DFT results

At the r2SCAN level, Ti4Hf2C3P3 [No. 15] shows an average Bader charge of Hf of 1.90 e, an average Bader charge of Ti of 1.65 e, an average Bader charge of C of -2.03 e and an average Bader charge of P of -1.43 e.
According to r2SCAN, Rh5Ca6O15 [No. 155] has a calculated band gap of 0.20 eV.
According to r2SCAN+rVV10 shifted to the HSE06 gap, UCa2Tl3Se6 [No. 12] has a calculated absorption edge offset above Eg of 0.23 eV, a threshold energy for direct absorption of 10 per micrometer of 2.55 eV, a 589 nm absorption coefficient due to k-conserving transitions of 4.3 per μm and an ideal solar cell efficiency η (thickness L = 0.5 μm, direct absorption) of 22.0 %.
According to r2SCAN, a BeZn3O4(110) slab [No. 121] has an E_surf of 1.21 J/m^2.
At the HSE06 level, NiCuSrF6 [No. 5] shows a calculated band gap of 4.39 eV.
According to r2SCAN shifted to the HSE06 gap, GaSb4F13 [No. 82] has a threshold energy for direct absorption of 1 per micrometer of 5.91 eV, a calculated absorption edge offset above Eg of 0.12 eV, a threshold energy for direct absorption of 10 per micrometer of 5.97 eV, a 589 nm absorption coefficient due to k-conserving transitions of 0.00 per μm and an ideal solar cell efficiency η (thickness L = 0.5 μm, direct absorption) of 0.0 %.
According to r2SCAN+U+rVV10, Cu2SbBr6 [No. 12] has a Cu 3d orbital occupancy per atom of 9.7, a band center ε_3d − EF of occupied Cu states of -2.34 eV, a Sb 5s orbital occupancy per atom of 1.9, a band center ε_5s − EF of occupied Sb states of -7.96 eV, a Sb 5p orbital occupancy per atom of 2.2 and a Br 4p orbital occupancy per atom of 5.4.
According to HISS+SOC, VTe4 [No. 124] has a calculated band gap of 0.00 eV.
According to r2SCAN, CoW [No. 51] (under biaxial strain of +0.75% in the (001) plane) (remark: without LO-TO splitting) has an ω_max(Γ) of 267 cm^-1.
At the r2SCAN level, Al20Ti2Ca [No. 227] shows an ε2^inter(0.5 eV) of 117, an ε2^inter(0.75 eV) of 121, an ε2^inter(1 eV) of 107, an ε2^inter(1.25 eV) of 73, an ε2^inter(1.5 eV) of 47 and an ε2^inter(2 eV) of 32.
At the r2SCAN+rVV10 level, FeWTe2 [P3m1] shows a partial DOS of Fe 3d states at EF per eV and Fe atom of 0.024, a partial DOS of W 5d states at EF per eV and W atom of 0.005, a partial DOS of Te 5s states at EF per eV and Te atom of 0.00 and a partial DOS of Te 5p states at EF per eV and Te atom of 0.007.
According to HSE06+SOC, a SiSn (Sn content 9.375%)/SiGe (Ge content 25%) heterostructure, strained to Si (001) has a conduction band discontinuity ΔEc (positive if higher in the second layer) of 0.108 eV, a calculated energy gap of the first layer of 0.693 eV and a calculated energy gap of the second layer of 0.935 eV.
At the PBEsol level, ordered Mg0.75Cd0.25Te [No. 215] (pressure: 1 GPa) shows a minimum optical phonon frequency ω_min at the Γ point (imaginary modes negative) of 36.73 cm^-1, a direction-averaged lattice contribution to the thermal conductivity at room temperature of 4.524 W/mK and a directionally averaged lattice thermal conductivity at room temperature without isotope scattering of 4.600 W/mK.
At the r2SCAN+rVV10 with HSE06 band edges level, an oxygen-for-arsenic substitution (OAs) in Ga2InAs3 [No. 9] (4a position (0.36, 0.41, 0.11), optimal growth conditions for forming this defect) shows a defect formation energy at the valence band maximum (q = +1) of 1.35 eV, a defect formation energy at the valence band maximum (q = 0) of 2.11 eV and a defect formation energy at the valence band maximum (q = -1) of 2.67 eV.
As measured, ZnCu3 (phase not stated) has a formation enthalpy of -30.1 kJ/mol (298 K). At the PET-OMAD-S (machine-learned potential) level, ZnCu3 [No. 123] shows a heat of formation of -0.05 eV/atom.
According to r2SCAN+SOC, valence-band holes in VTmO4 [No. 141] has an absolute Seebeck coefficient S(T = 900 K) at doping level N = 1e+18 cm⁻³ of 868 μV/K, an absolute Seebeck coefficient S(T = 900 K) at doping level N = 1e+19 cm⁻³ of 670 μV/K, an absolute Seebeck coefficient S(T = 900 K) at doping level N = 1e+20 cm⁻³ of 472 μV/K and an absolute Seebeck coefficient S(T = 900 K) at doping level N = 1e+21 cm⁻³ of 278 μV/K.